Calculated properties

ScRu2In (Fm-3m, no. 225) was studied in r2SCAN, where its energy above hull (E_hull) equals 78 meV/atom, its atomisation energy per atom equals 5.06 eV atom⁻¹, its total density of states (TDOS) at EF equals 1.20 per eV per atom, its unenhanced Sommerfeld coefficient γ equals 11.28 mJ/(mol K²) and its mass per unit volume equals 9.16 g/cm³.

Within r2SCAN, Cu3Pt3S8 (R-3m, no. 166) is found to have an energy above hull (E_hull) of 8 meV/atom, an atomisation energy per atom of 4.13 eV atom⁻¹, a total density of states (TDOS) at EF of 0.21 per eV per atom, an unenhanced Sommerfeld coefficient γ of 6.9 mJ/(mol K²), a mass per unit volume of 6.78 g/cm³ and a formation energy with SOC of -0.394 eV atom⁻¹.

Within r2SCAN, Sr2Rh2Si (C2/c, no. 15) is found to have an energy above hull (E_hull) of 11 meV/atom, an atomisation energy per atom of 4.46 eV atom⁻¹, a total density of states (TDOS) at EF of 0.53 per eV per atom, an unenhanced Sommerfeld coefficient γ of 6.25 mJ/(mol K²) and a mass per unit volume of 6.00 g/cm³.

Within r2SCAN, V2MnRu3 (P4/mmm, no. 123) is found to have an energy above hull (E_hull) of 0.0 meV/atom, an atomisation energy per atom of 5.58 eV atom⁻¹, a total density of states (TDOS) at EF of 0.35 per eV per atom, an unenhanced Sommerfeld coefficient γ of 4.98 mJ/(mol K²) and a mass per unit volume of 9.35 g/cm³.

Within r2SCAN, YFeGe2 (Pnma) is found to have an energy above hull (E_hull) of 52 meV/atom, an atomisation energy per atom of 4.64 eV atom⁻¹, a total density of states (TDOS) at EF of 0.33 per eV per atom, an unenhanced Sommerfeld coefficient γ of 3.12 mJ/(mol K²) and a mass per unit volume of 6.66 g/cm³.

Ca2PdSi (Amm2) was studied in r2SCAN, where its energy above hull (E_hull) equals 67 meV/atom, its atomisation energy per atom equals 3.89 eV atom⁻¹, its total density of states (TDOS) at EF equals 0.54 per eV per atom, its unenhanced Sommerfeld coefficient γ equals 5.08 mJ/(mol K²) and its mass per unit volume equals 3.60 g/cm³.

Ba4Co3NiGa8 (Cm) was studied in PBEsol+DMFT, where its linear specific heat coefficient γ equals 36.64 mJ/(mol K²).

Within r2SCAN, PdPt12Cu3 (P4/mmm, no. 123) is found to have an energy above hull (E_hull) of 0.0 meV/atom, an atomisation energy per atom of 5.36 eV atom⁻¹, a total density of states (TDOS) at EF of 0.83 per eV per atom, an unenhanced Sommerfeld coefficient γ of 31.4 mJ/(mol K²), a mass per unit volume of 18.75 g/cm³ and a formation energy with SOC of -0.103 eV atom⁻¹.

Within PBEsol+DMFT, NbAl (Cmcm, no. 63) is found to have a linear specific heat coefficient γ of 1.668 mJ/(mol K²).

Within PBEsol+DMFT, CoZn6Pd (P4/mmm, no. 123) (at p = 15 GPa) is found to have a linear specific heat coefficient γ of 10.624 mJ/(mol K²).

inverse Heusler Fe2RhGe was studied in r2SCAN, where its energy above hull (E_hull) equals 62 meV/atom, its atomisation energy per atom equals 4.88 eV atom⁻¹, its total density of states (TDOS) at EF equals 0.56 per eV per atom, its unenhanced Sommerfeld coefficient γ equals 5.24 mJ/(mol K²) and its mass per unit volume equals 9.39 g/cm³.

MoFeNiPt (I-4m2) was studied in r2SCAN, where its energy above hull (E_hull) equals 110 meV/atom, its atomisation energy per atom equals 5.28 eV atom⁻¹, its total density of states (TDOS) at EF equals 0.72 per eV per atom, its unenhanced Sommerfeld coefficient γ equals 6.76 mJ/(mol K²), its mass per unit volume equals 12.72 g/cm³ and its formation energy with SOC equals -0.118 eV atom⁻¹.

MgNbIr2 (P4/mmm, no. 123) was studied in r2SCAN, where its energy above hull (E_hull) equals 38 meV/atom, its atomisation energy per atom equals 6.14 eV atom⁻¹, its total density of states (TDOS) at EF equals 0.68 per eV per atom, its unenhanced Sommerfeld coefficient γ equals 6.40 mJ/(mol K²), its mass per unit volume equals 13.4 g/cm³ and its formation energy with SOC equals -0.533 eV atom⁻¹.

Co2PtAl3 (P4/mmm, no. 123) was studied in r2SCAN, where its energy above hull (E_hull) equals 39 meV/atom, its atomisation energy per atom equals 5.01 eV atom⁻¹, its total density of states (TDOS) at EF equals 0.26 per eV per atom, its unenhanced Sommerfeld coefficient γ equals 3.60 mJ/(mol K²), its mass per unit volume equals 8.73 g/cm³ and its formation energy with SOC equals -0.680 eV atom⁻¹.

TiNbMnFe (F-43m, no. 216) was studied in r2SCAN, where its atomisation energy per atom equals 4.83 eV atom⁻¹, its total density of states (TDOS) at EF equals 0.26 per eV per atom, its unenhanced Sommerfeld coefficient γ equals 2.44 mJ/(mol K²) and its mass per unit volume equals 7.75 g/cm³.

YRh3Ge2 (P63/mmc, no. 194) was studied in r2SCAN, where its energy above hull (E_hull) equals 37 meV/atom, its atomisation energy per atom equals 5.55 eV atom⁻¹, its total density of states (TDOS) at EF equals 0.36 per eV per atom, its unenhanced Sommerfeld coefficient γ equals 5.10 mJ/(mol K²) and its mass per unit volume equals 9.23 g/cm³.